Computed values

Within PET-MAD-S 1.6 (machine-learned potential), Ge2Si7C (space group Cm) is found to have a volume of the unit cell of 375.6 Å³ and a number of atoms in the cell of 20.
CdO (cadmium oxide) (space group Fm3̄m) was studied in optB86b-vdW, where its volume of the unit cell (Z = 4) equals 105.1 Å³.
Within r²SCANh, MgGa₂Te₄ (magnesium gallium telluride) (space group I4̄) is found to have a volume of the unit cell (14 atoms) of 455.7 Å³.
WMoSi₄ (tungsten molybdenum silicide) (space group P4/mmm) was studied in DFT-PBE, where its volume of the unit cell equals 81.96 Å³ and its number of formula units Z equals 1.
V₂TaNbO₈ (vanadium tantalum niobium oxide) (space group C2/m) was studied in MACE-MPA-0 (machine-learned potential), where its volume of the unit cell (24 atoms) equals 278.3 Å³ and its volume per atom equals 11.60 Å³.
Within r²SCAN+rVV10, Bi2Cd3OF10 (space group R-3m) is found to have a volume of the unit cell (hexagonal axes) of 2636 Å³, a number of atoms in the cell of 192 and a volume per atom of 13.73 Å³.
B2 YMg (space group Pm-3m) was studied in HSEsol, where its volume of the unit cell equals 54.20 Å³ and its number of formula units Z equals 1.
Mg₂HfTiO₆ (magnesium hafnium titanium oxide) (space group Pmm2) was studied in MACE-MPA-0 (machine-learned potential), where its volume of the unit cell equals 141.5 Å³ and its number of formula units Z equals 1.
Within DFT-HSE06, K₂Sb₂SSe₃ (space group P1) is found to have a volume of the unit cell (8 atoms) of 267.4 Å³.
Ni₂Al₂O₅ (nickel aluminum oxide) (space group Pmma) was studied in r²SCAN+U+rVV10, where its volume of the unit cell (72 atoms) equals 663.8 Å³.
KNbO3 (space group Pm-3m) was studied in DFT-HSE06, where its volume of the unit cell equals 63.10 Å³, its number of formula units Z equals 1 and its volume per atom equals 12.62 Å³.
PdGeTe₃ (space group C2/m) was studied in rev-vdW-DF2, where its volume of the unit cell equals 598.5 Å³, its number of atoms in the cell equals 20 and its volume per atom equals 29.93 Å³.
Within DFT-PBEsol, BaCu2SiTe4 (space group I222) is found to have a volume of the unit cell of 474.3 Å³, a number of atoms in the cell of 16 and a volume per atom of 29.64 Å³.
In₃AlAs₄ (indium aluminum arsenide) (space group Pm) was studied in revPBE0, where its volume of the unit cell equals 218.4 Å³ and its number of formula units Z equals 1.
Within DFT-r2SCAN, Hf₅Al₃N (hafnium aluminum nitride) (space group P6₃/mcm) is found to have a volume of the unit cell of 317.5 Å³ and a number of atoms in the cell of 18.
Within DFT-PBE, B2 TaMo is found to have a volume of the unit cell (2 atoms) of 33.69 Å³ and a volume per atom of 16.85 Å³.
Ni8Ga (space group I4/mmm) was studied in DFT-r2SCAN, where its volume of the unit cell equals 193.5 Å³ and its number of atoms in the cell equals 18.
Within PET-OMat-S (machine-learned potential), the Co-Al-Ni-Cu compound CoAl₄Ni₂Cu (space group P4mm) is found to have a volume of the unit cell of 97.74 Å³, a number of atoms in the cell of 8 and a volume per atom of 12.22 Å³.
Within r²SCAN+rVV10, Cu₂Ni₃S₄ (copper nickel sulfide) (space group P4̄3m) is found to have a volume of the unit cell (Z = 1) of 138.5 Å³.
Within DFT-r2SCAN, CsNbWO6 (space group Imma) is found to have a volume of the unit cell of 562.3 Å³ and a number of formula units Z of 4.
Within DFT-r2SCAN, Na2PtIr2S6 (space group C2/m) is found to have a volume of the unit cell (22 atoms) of 429.7 Å³ and a volume per atom of 19.53 Å³.
SrRh₂As₂ (strontium rhodium arsenide) (space group I4/mmm) was studied in DFT-PBEsol, where its volume of the unit cell (Z = 2) equals 192.7 Å³ and its volume per atom equals 19.27 Å³.
FePO4·H2O (space group C2/c) was studied in r²SCAN+U, where its volume of the unit cell equals 351.0 Å³ and its number of atoms in the cell equals 36.
β-cristobalite-type GeO₂ (space group I4̄2d) was studied in DFT-r2SCAN (remark: doubtful: two programs disagree under PBEsol), where its volume of the unit cell (12 atoms) equals 192.5 Å³ and its volume per atom equals 16.04 Å³.
Within PBE+D3(BJ), Nb₂O₅ (niobium oxide) (space group Pmmn) is found to have a volume of the unit cell (Z = 2) of 197.2 Å³.
LiMg2La (space group Fm-3m) was studied in DFT-PBEsol, where its volume of the unit cell (Z = 4) equals 410.0 Å³.
SrNi₂Ge₂ (strontium nickel germanide) (space group I4/mmm) was studied in DFT-HSE06, where its volume of the unit cell (10 atoms) equals 179.3 Å³.
SnPtS₄ (tin platinum sulfide) (space group P4̄m2) was studied in PET-OMat-S (machine-learned potential), where its volume of the unit cell equals 547.0 Å³ and its number of formula units Z equals 4.
Within DFT-r2SCAN, the Sm-Ni-Zn compound SmNi₂Zn₉ (space group I4₁/amd) is found to have a volume of the unit cell of 702.2 Å³ and a number of atoms in the cell of 48.
CeOF₂ (space group P2₁2₁2₁) was studied in DFT-r2SCAN, where its volume of the unit cell (Z = 4) equals 202.7 Å³.
Th₂CdZnAs₂N₂ (space group R3̄m) was studied in r²SCAN+rVV10, where its volume of the unit cell (hexagonal axes) equals 950.4 Å³ and its number of formula units Z equals 6.
the Au-Cd compound Au₃Cd (space group P6₃/mmc) was studied in DFT-r2SCAN, where its volume of the unit cell (Z = 2) equals 144.1 Å³.